tetragonal RbAgMoS4 (I-4, no. 82) | AFQMC on cohesion (against r2SCAN+rVV10) | correction by AFQMC to the cohesive energy: -0.07 eV per atom